Computed values

Y2Rh3Ge5 (yttrium rhodium germanide) in Ibam, no. 72 was studied in r2SCAN, where its electric field gradient V_zz at Y equals -1.51 ×10²¹ V/m² and its EFG asymmetry parameter η at the Y site equals 0.57. Within r2SCAN, Ag6ZnF8 in R-3 is found to have an electric field gradient V_zz at Ag of -5.77 ×10²¹ V/m², an EFG asymmetry parameter η at the Ag site of 0.96, an electric field gradient V_zz at Zn of -0.22 ×10²¹ V/m², an EFG asymmetry parameter η at the Zn site of 0.00, an unsigned quadrupole coupling constant (QCC) of Zn of 0.663 MHz and a frequency of the uppermost Zn NQR line of 0.199 MHz. Within r2SCAN, Pt3Ga in P4/mbm is found to have an electric field gradient V_zz at Ga of -3.55 ×10²¹ V/m², an EFG asymmetry parameter η at the Ga site of 0.51, an unsigned quadrupole coupling constant (QCC) of Ga of 14.7 MHz and a frequency of the uppermost Ga NQR line of 7.66 MHz. La3BS6 in Cmc21, no. 36 was studied in r2SCAN, where its electric field gradient V_zz at B equals -0.138 ×10²¹ V/m², its EFG asymmetry parameter η at the B site equals 0.45, its unsigned quadrupole coupling constant (QCC) of B equals 0.135 MHz and its frequency of the uppermost B NQR line equals 0.070 MHz. Within r2SCAN+U, CuRuO3 (copper ruthenium oxide) in Im-3, no. 204 is found to have an electric field gradient V_zz at Ru of -0.92 ×10²¹ V/m², an EFG asymmetry parameter η at the Ru site of 0.00, an unsigned quadrupole coupling constant (QCC) of Ru of 10.2 MHz, a frequency of the uppermost Ru NQR line of 3.07 MHz, an electric field gradient V_zz at O of -8.02 ×10²¹ V/m² and an EFG asymmetry parameter η at the O site of 0.46. Ca4Au3Si (calcium gold silicide) in Pmm2, no. 25 was studied in r2SCAN, where its electric field gradient V_zz at Si equals 1.27 ×10²¹ V/m² and its EFG asymmetry parameter η at the Si site equals 0.32. RhF3 in Cmc21 was studied in r2SCAN, where its electric field gradient V_zz at Rh equals -2.44 ×10²¹ V/m² and its EFG asymmetry parameter η at the Rh site equals 0.86. HfTiAs2 in P-3m1 was studied in r2SCAN, where its electric field gradient V_zz at Hf equals -22.9 ×10²¹ V/m², its EFG asymmetry parameter η at the Hf site equals 0.00, its unsigned quadrupole coupling constant (QCC) of Hf equals 1870 MHz, its frequency of the uppermost Hf NQR line equals 401 MHz, its electric field gradient V_zz at Ti equals -5.64 ×10²¹ V/m² and its EFG asymmetry parameter η at the Ti site equals 0.00. Within r2SCAN, La3MgCu3 intermetallic in Cmcm, no. 63 is found to have an electric field gradient V_zz at Mg of 1.74 ×10²¹ V/m², an EFG asymmetry parameter η at the Mg site of 0.35, an unsigned quadrupole coupling constant (QCC) of Mg of 8.38 MHz and a frequency of the uppermost Mg NQR line of 2.45 MHz. SrRh3Si2 (strontium rhodium silicide) in P6/mmm, no. 191 was studied in r2SCAN, where its electric field gradient V_zz at Si equals -2.75 ×10²¹ V/m² and its EFG asymmetry parameter η at the Si site equals 0.00. ZrAgZn17 intermetallic in R3m, no. 160 was studied in r2SCAN, where its electric field gradient V_zz at Zr equals 2.54 ×10²¹ V/m², its EFG asymmetry parameter η at the Zr site equals 0.00, its unsigned quadrupole coupling constant (QCC) of Zr equals 10.8 MHz, its frequency of the uppermost Zr NQR line equals 3.24 MHz, its electric field gradient V_zz at Ag equals 4.13 ×10²¹ V/m² and its EFG asymmetry parameter η at the Ag site equals 0.00. SrIr2 intermetallic in P63/mmc, no. 194 was studied in r2SCAN, where its electric field gradient V_zz at Sr equals 0.35 ×10²¹ V/m², its EFG asymmetry parameter η at the Sr site equals 0.00, its unsigned quadrupole coupling constant (QCC) of Sr equals 2.56 MHz and its frequency of the uppermost Sr NQR line equals 0.427 MHz.